Calculated properties

WRe7 [Pmmm] by PW91 → unit cell volume 121.9 Å³, number of formula units Z 1, volume per atom 15.24 Å³